## Ca2MnFeO5 (space group Pnma)
r²SCAN+U+rVV10 fit to orders, mean field results
mean-field Néel temperature by the fit to orders: 605 K